DFT results

Task: estimate the SevenNet-l3i5 (machine-learned potential) result for MgPdF4 (Cmmm, no. 65) (remark: doubtful: it relaxed to a cell whose proportions differ from the given one's by over 8%).
Answer: cell volume 157.3 Å³, number of atoms in the cell 12 and volume per atom 13.11 Å³

Task: estimate the DFT-HSE06 result for CaPtO3 (Cmcm).
Answer: cell volume 226.8 Å³ and number of atoms in the cell 20